Simulation summary

With PBEsol+DMFT, we obtain for LaCoPt (Imma, orthorhombic) an electronic specific heat coefficient Cel/T of 16.026 mJ/(mol K²).
Calculations on CuAu-I-type GaAs₀.₅Sb₀.₅ with DFT (PBEsol) yield a frequency of the lowest Γ-point optical mode (negative values denote imaginary frequencies) of 57.64 cm^-1, a mean linear expansion coefficient α at room temperature of 6.507 ppm/°C, an α⊥c(300 K) of 6.904 ppm/°C, a CTE ∥ c at room temperature of 5.713 ppm/°C, a mode-averaged Grüneisen parameter at room temperature of 0.752 and a heat capacity at room temperature under constant pressure of 47.36 J/(mol K).
With r2SCAN+rVV10, we obtain for Ba₂Bi₂O₂Se₃ (C2/m, monoclinic) a phonon entropy at 50 K of 60.3 J/(mol K), a phonon entropy at 100 K of 149.4 J/(mol K), a phonon entropy at 200 K of 272.7 J/(mol K), a phonon entropy at 298 K of 353.7 J/(mol K), a phonon entropy at 600 K of 504.9 J/(mol K) and a phonon entropy at 1000 K of 618.3 J/(mol K).
With DFT (r2SCAN), we obtain for MnFe₁₄Zn (Cmmm, orthorhombic) an energy above the ground-state hull of 55 meV per atom, a cohesive energy (E_coh) of 4.34 eV atom⁻¹, a DOS(EF) of 0.72 per eV per atom, an unrenormalised electronic heat capacity coefficient of 27.4 mJ/(mol K²) and a volumetric mass density of 7.80 g/cm^3.
With DFT (r2SCAN), we obtain for Mn₂Rh₃Pt₃ (Pmmm, orthorhombic) an energy above the ground-state hull of 21 meV per atom, a cohesive energy (E_coh) of 5.37 eV atom⁻¹, a DOS(EF) of 0.72 per eV per atom, an unrenormalised electronic heat capacity coefficient of 13.52 mJ/(mol K²), a volumetric mass density of 14.53 g/cm^3 and a SOC-corrected formation energy of -0.390 eV atom⁻¹.
Calculations on Mg₅Ga₄Ge (P4/mmm, tetragonal) with DFT (r2SCAN) yield an energy above the ground-state hull of 111 meV per atom, a cohesive energy (E_coh) of 2.49 eV atom⁻¹, a DOS(EF) of 0.32 per eV per atom, an unrenormalised electronic heat capacity coefficient of 7.4 mJ/(mol K²) and a volumetric mass density of 4.24 g/cm^3.
Calculations on TaNb₂MoCo₈ (P3m1, trigonal) with PBEsol+DMFT yield an electronic specific heat coefficient Cel/T of 83.09 mJ/(mol K²).
Calculations on ScAsSe (I4/mmm, tetragonal) with DFT (r2SCAN) yield an energy above the ground-state hull of 90 meV per atom, a cohesive energy (E_coh) of 4.50 eV atom⁻¹, a DOS(EF) of 0.10 per eV per atom, an unrenormalised electronic heat capacity coefficient of 0.72 mJ/(mol K²) and a volumetric mass density of 5.59 g/cm^3.
With DFT (r2SCAN), we obtain for W₇Mo₅ (C2/m, monoclinic) an energy above the ground-state hull of 6 meV per atom, a cohesive energy (E_coh) of 6.99 eV atom⁻¹, a DOS(EF) of 0.41 per eV per atom, an unrenormalised electronic heat capacity coefficient of 11.6 mJ/(mol K²), a volumetric mass density of 15.47 g/cm^3 and a SOC-corrected formation energy of 0.005 eV atom⁻¹.
Calculations on Mg5Tl2 (Ibam) with DFT (r2SCAN) yield an energy above the ground-state hull of 0.0 meV per atom, a cohesive energy (E_coh) of 1.88 eV atom⁻¹, a DOS(EF) of 0.34 per eV per atom, an unrenormalised electronic heat capacity coefficient of 5.60 mJ/(mol K²), a volumetric mass density of 5.48 g/cm^3 and a SOC-corrected formation energy of -0.096 eV atom⁻¹. Experiment gives Mg5Tl2 (Ibam) a density of 5.43 g/cm³ (Mg5Ga2 type, powder, X-ray density).
Calculations on PdSeS (C2/m, monoclinic) with DFT (r2SCAN) yield an energy above the ground-state hull of 49 meV per atom, a cohesive energy (E_coh) of 3.48 eV atom⁻¹, a DOS(EF) of 0.04 per eV per atom, an unrenormalised electronic heat capacity coefficient of 0.30 mJ/(mol K²) and a volumetric mass density of 5.86 g/cm^3.
With DFT (r2SCAN), we obtain for Hf₈N₅ (P4̄m2, tetragonal) an energy above the ground-state hull of 76 meV per atom, a cohesive energy (E_coh) of 7.23 eV atom⁻¹, a DOS(EF) of 0.43 per eV per atom, an unrenormalised electronic heat capacity coefficient of 13.3 mJ/(mol K²), a volumetric mass density of 13.42 g/cm^3 and a SOC-corrected formation energy of -1.475 eV atom⁻¹.
Calculations on Ca₂Au₂Bi (Cmmm, orthorhombic) with r2SCAN+rVV10 yield an energy above the ground-state hull of 0.0 meV per atom, a cohesive energy (E_coh) of 3.76 eV atom⁻¹, a DOS(EF) of 0.24 per eV per atom, an unrenormalised electronic heat capacity coefficient of 2.85 mJ/(mol K²), a volumetric mass density of 9.14 g/cm^3 and a SOC-corrected formation energy of -0.827 eV atom⁻¹.
Calculations on Ta₂CuPdAl₂ (C2/m, monoclinic) with PBEsol+DMFT yield an electronic specific heat coefficient Cel/T of 8.994 mJ/(mol K²).
Calculations on WMoSiGe3 (Cm) (-1% uniaxial strain along [100]) with PBEsol+DMFT yield an electronic specific heat coefficient Cel/T of 1.842 mJ/(mol K²).
With r2SCAN+rVV10, we obtain for Y₆SiTe₃S₂ (C2/m, monoclinic) an energy above the ground-state hull of 10 meV per atom, a cohesive energy (E_coh) of 5.48 eV atom⁻¹, a DOS(EF) of 0.37 per eV per atom, an unrenormalised electronic heat capacity coefficient of 10.4 mJ/(mol K²), a volumetric mass density of 5.46 g/cm^3 and a SOC-corrected formation energy of -1.765 eV atom⁻¹.